Simulation summary

Calculations on conduction electrons in ilmenite-type zinc metagermanate with HSE06 + SOC yield a maximum S²σ/τ at room temperature of 2.2 ×10¹⁰ W/(m K² s), a maximum S²σ/τ at 600 K of 6.0 ×10¹⁰ W/(m K² s) and a maximum S²σ/τ at 900 K of 11 ×10¹⁰ W/(m K² s).
Calculations on hole-type charge carriers in orthorhombic barium cerate (BaCeO3) (Imma, No. 74) with r2SCAN + SOC yield a max. power factor/τ (Seebeck magnitude ≥ 100 μV/K, T = 300 K) of 10 ×10¹⁰ W/(m K² s).
With r2SCAN + SOC, we obtain for holes in Ba2Si (Pnma) (remark: The undoped crystal's own electrons and holes change the coefficient by 10 μV/K or more up to 10¹⁸ per cm³ at 300 K, up to 10¹⁹ at 600 K and up to 10²⁰ at 900 K, and the second set's often at heavier doping and lower temperature too. Those values, of which some even have their sign reversed, hang on the gap, and on giving electrons and holes the same relaxation time. r2SCAN usually makes a gap too narrow. HSE06 gives these bands a gap of 0.32 eV) a max. power factor/τ (Seebeck magnitude ≥ 100 μV/K, T = 300 K) of 3.9 ×10¹⁰ W/(m K² s).
With r2SCAN + SOC, we obtain for hole-type charge carriers in rhombohedral iridium trifluoride (IrF3) (R-3c, No. 167) (remark: The undoped crystal's own electrons and holes change the coefficient by 10 μV/K or more up to 10¹⁸ per cm³ at 900 K, and the second set's often at heavier doping and lower temperature too. Those values hang on the gap, and on giving electrons and holes the same relaxation time. r2SCAN usually makes a gap too narrow. HSE06 gives these bands a gap of 3.11 eV) a maximum S²σ/τ at room temperature of 8.1 ×10¹⁰ W/(m K² s), a maximum S²σ/τ at 600 K of 14 ×10¹⁰ W/(m K² s) and a maximum S²σ/τ at 900 K of 13 ×10¹⁰ W/(m K² s).
With HSE06 + SOC, we obtain for hole-type charge carriers in monoclinic lithium triniobate (LiNb3O8) (C2/c, No. 15) a maximum S²σ/τ at room temperature of 9.2 ×10¹⁰ W/(m K² s), a maximum S²σ/τ at 600 K of 17 ×10¹⁰ W/(m K² s) and a maximum S²σ/τ at 900 K of 19 ×10¹⁰ W/(m K² s).
With HSE06 + SOC, we obtain for hole-type charge carriers in hexagonal YAgO2 (P63/mmc, No. 194) a maximum S²σ/τ at room temperature of 43 ×10¹⁰ W/(m K² s), a maximum S²σ/τ at 600 K of 64 ×10¹⁰ W/(m K² s) and a maximum S²σ/τ at 900 K of 76 ×10¹⁰ W/(m K² s).
With r2SCAN + SOC, we obtain for holes in CaAu2F12 (P-4m2) a maximum S²σ/τ at room temperature of 9.8 ×10¹⁰ W/(m K² s), a maximum S²σ/τ at 600 K of 14 ×10¹⁰ W/(m K² s) and a maximum S²σ/τ at 900 K of 13 ×10¹⁰ W/(m K² s).
Calculations on electrons in Sc11Nb3O24 (P1) with r2SCAN + SOC (remark: The electrons are so heavy that they may hop rather than move in bands, which the calculation assumes) yield a maximum S²σ/τ at room temperature of 3.0 ×10¹⁰ W/(m K² s), a maximum S²σ/τ at 600 K of 2.7 ×10¹⁰ W/(m K² s) and a maximum S²σ/τ at 900 K of 2.2 ×10¹⁰ W/(m K² s).